First-principles data

Calculations on Au2HgO4 (I41/a) with r2SCAN+rVV10 yield a shear modulus of 39 GPa and a Young's modulus of 107 GPa.

With r2SCAN, we obtain for Cu2MgO8P2 (P1) (at T = 300 K) a frequency below which heat is carried in 100 nm grains (50%) of 82 cm-1 and a frequency below which heat is carried in 100 nm grains (90%) of 212 cm-1.

Calculations on antiperovskite FLi3Se with LDA yield a calculated smallest direct gap of 3.951 eV.

With r2SCAN, we obtain for Fe8Hf3Y (R3m) an energy of formation of -0.16 eV per atom.

With r2SCAN+rVV10, we obtain for CsPo4Rb (P4/mmm) a width of hyperbolic range of 3.61 eV and a mean interband ε2 from 800 to 2500 nm of 0.39.

Calculations on MgSc4Zn (P4/mmm) with r2SCAN yield a bulk modulus of 59 GPa.

Calculations on AlInS3 (Cmc21) with r2SCAN and r2SCAN+rVV10 yield a largest Pockels coefficient of 2.85 pm/V, a largest n3r of 29.5 pm/V and a largest n3r over the permittivity along the field of 2.52 pm/V.

Calculations on H4KN2Rb (Pm) with r2SCAN+rVV10 yield a quadrupole coupling size (K) of 0.308 MHz and a highest NQR line (K) of 0.157 MHz.

With r2SCAN, we obtain for BaPt2Sr2 (P4/mbm) a field gradient Vzz (Ba) of 11.1 ×10²¹ V/m², a field gradient's asymmetry (Ba) of 0.00, a quadrupole coupling size (Ba) of 63.5 MHz, a highest NQR line (Ba) of 31.7 MHz, a field gradient Vzz (Sr) of 7.70 ×10²¹ V/m² and a field gradient's asymmetry (Sr) of 0.02.

Calculations on a neutral vacancy on the Ti sublattice (V_Ti) (next to 6 N) in CN5Nb4Ti2 (P1) (36-atom cell, chemical potentials of the pure elements) with r2SCAN+D3(BJ) yield a defect formation energy of 2.39 eV.

Calculations on Ba2La2NiO12Te2 (R-3) with r2SCAN+U yield an energy above hull of 0.0 meV/atom, a density of 6.76 g/cm³ and a formation energy with spin-orbit coupling of -2.504 eV/atom.

Calculations on CaF6Sn (R-3) with r2SCAN yield an elastic constant (C11) of 22.8 GPa, an elastic constant (C12) of -13.7 GPa, an elastic constant (C13) of 8.4 GPa, an elastic constant (C33) of 35.9 GPa, an elastic constant (C44) of 24.8 GPa and an elastic constant (C14) of -13.5 GPa.